Q: What does DFT (PBEsol) give for K4Sn4As2BiSb [I4mm, tetragonal]?
A: The unit cell volume (24 atoms) is 837.8 Å³ and the volume per atom is 34.91 Å³.

Task: estimate the rVV10 result for MoV2S6 [R-3, rhombohedral].
Answer: unit cell volume (hexagonal axes, Z = 3) 481.9 Å³

Task: estimate the r2SCAN meta-GGA result for ZnHgSn2P3Sb [P1, triclinic].
Answer: unit cell volume 208.2 Å³ and number of formula units Z 1

Task: estimate the DFT (PBE) result for Pb2HfTiSe6 [Pmm2].
Answer: unit cell volume 301.1 Å³ and number of formula units Z 1

Task: estimate the HSE06 hybrid DFT result for lutetium nickelate [P21/c, monoclinic].
Answer: unit cell volume (Z = 4) 205.6 Å³

Task: estimate the optPBE-vdW result for PtAu3 [P-6m2].
Answer: unit cell volume (Z = 1) 70.47 Å³

Task: estimate the PBEsol+D3 result for Rb2HgZnF6 [Fm-3m, cubic].
Answer: unit cell volume 636.9 Å³ and number of formula units Z 4

Task: estimate the r2SCAN meta-GGA result for Cd2Cr3IrS8 [Pmma].
Answer: unit cell volume 541.0 Å³ and number of atoms in the cell 28

Task: estimate the HSE06 hybrid DFT result for W3VSi4 [Pmmm, orthorhombic].
Answer: unit cell volume (Z = 1) 110.7 Å³

Task: estimate the DFT-LDA result for Mg5Co [P4/mmm, tetragonal].
Answer: unit cell volume 110.0 Å³ and number of formula units Z 1

Q: What does r2SCAN meta-GGA give for BaPt6Sb4 [I-42m, tetragonal]?
A: The unit cell volume (Z = 2) is 483.1 Å³.

Q: What does HSE06 hybrid DFT give for ScAg [Cmcm, orthorhombic]?
A: The unit cell volume (8 atoms) is 165.4 Å³.

Q: What does r²SCAN+rVV10 give for C8H20BNaO4 [P21212]?
A: The unit cell volume is 625.6 Å³ and the number of atoms in the cell is 68.

Task: estimate the r2SCAN meta-GGA result for Y4N3 [R-3m, rhombohedral].
Answer: unit cell volume (hexagonal axes, Z = 3) 365.4 Å³

Task: estimate the MACE-MPA-0 (machine-learned potential) result for Sr2AuO2I [R-3m, rhombohedral].
Answer: unit cell volume (hexagonal axes) 460.4 Å³, number of atoms in the cell 18 and volume per atom 25.58 Å³

Task: estimate the SevenNet-0+D3(BJ) (machine-learned potential) result for HfTiS4 [P2/m, monoclinic].
Answer: unit cell volume 118.0 Å³ and number of formula units Z 1

Task: estimate the HISS result for CoAu4Cu3 [Pmmm] (remark: doubtful: it relaxed to a cell whose proportions differ from the given one's by over 8%).
Answer: unit cell volume (Z = 1) 119.8 Å³

Q: What does HSE06 hybrid DFT give for B1 cesium hydride?
A: The unit cell volume is 261.0 Å³, the number of formula units Z is 4 and the volume per atom is 32.62 Å³.

Task: estimate the r2SCAN meta-GGA result for Sr3Ag2Au9 [Immm, orthorhombic].
Answer: unit cell volume 626.1 Å³ and number of formula units Z 2

Task: estimate the r2SCAN meta-GGA result for Fr2NaFeCl6 [Fm-3m, cubic].
Answer: unit cell volume (40 atoms) 1143 Å³

Q: What does r2SCAN meta-GGA give for Gd2S3 [Pnma]?
A: The unit cell volume (20 atoms) is 445.0 Å³ and the volume per atom is 22.25 Å³.

Task: estimate the DFT (PBE) result for cryolite-type sodium hexafluoroscandate.
Answer: unit cell volume 275.0 Å³ and number of atoms in the cell 20

Task: estimate the r2SCAN meta-GGA result for Fe2P-type Pt2Ge.
Answer: unit cell volume (9 atoms) 139.3 Å³

Q: What does r²SCAN+SOC give for LaScZn2 [P4/mmm, tetragonal]?
A: The unit cell volume is 88.46 Å³ and the number of formula units Z is 1.

Task: estimate the r2SCAN meta-GGA result for CsAgZrSeS2 [P21/m, monoclinic].
Answer: unit cell volume 325.8 Å³ and number of formula units Z 2

Task: estimate the r2SCAN meta-GGA result for Pa3Te [Pm-3m, cubic].
Answer: unit cell volume (Z = 1) 95.40 Å³

Task: estimate the DFT (PBEsol) result for Ge2STe [P4/mmm, tetragonal].
Answer: unit cell volume (4 atoms) 90.75 Å³ and volume per atom 22.69 Å³

Task: estimate the r²SCAN+D4 result for CdCl2 [R-3m].
Answer: unit cell volume (hexagonal axes) 224.0 Å³ and number of atoms in the cell 9

Task: estimate the r2SCAN meta-GGA result for Sr2IrAuC [P4/mmm, tetragonal].
Answer: unit cell volume (Z = 1) 115.6 Å³

Task: estimate the r2SCAN meta-GGA result for ScIrGa2 [Cmcm].
Answer: unit cell volume 267.4 Å³, number of formula units Z 4 and volume per atom 16.71 Å³

Task: estimate the MACE-MPA-0 (machine-learned potential) result for Cu3Nb2O8 [P-1] (remark: not the ground state).
Answer: unit cell volume (13 atoms) 158.4 Å³

Task: estimate the PW91 result for Sr2OsH6 [Fm-3m, cubic].
Answer: unit cell volume 448.1 Å³ and number of formula units Z 4